## rhombohedral Al$_3$GaMg$_2$O$_8$ in R3m, rhombohedral
SCAN0 results
calculated largest gap near E$_F$: 6.633 eV
calculated energy of the lowest unoccupied state relative to the highest occupied state: 6.633 eV

## rhombohedral Bi$_3$S$_6$Sc in R$\bar{3}$, rhombohedral
HSE06 results
calculated largest gap near E$_F$: 2.612 eV
calculated energy of the lowest unoccupied state relative to the highest occupied state: 2.612 eV

## triclinic BaCu$_2$Rb$_9$Sb$_4$ in P1, triclinic, middle pair
HSE06 results
remark: doubtful: the moment doesn't fit the electron count, so bands are partly filled on this k-mesh
calculated largest gap near E$_F$: 0.930 eV
calculated energy of the lowest unoccupied state relative to the highest occupied state: 0.000 eV
cell spin magnetic moment: 1.004 μB
max. atomic spin moment m$_s$: 0.137 μB

## orthorhombic AsGaInSb in P222$_1$, orthorhombic, neutral Vac$_{As}$ defect, 32-atom cell
r2SCAN results
calculated largest gap near E$_F$: 0.572 eV
calculated energy of the lowest unoccupied state relative to the highest occupied state: 0.000 eV